Calculated properties

When B2 TiNi (Pm-3m) is calculated with AM05, the conventional cell volume (2 atoms) is 26.12 Å³.

When Ca2Ni6CuAg3 (Imm2) is calculated with PET-OMat-S (machine-learned potential), the conventional cell volume (Z = 2) is 379.5 Å³.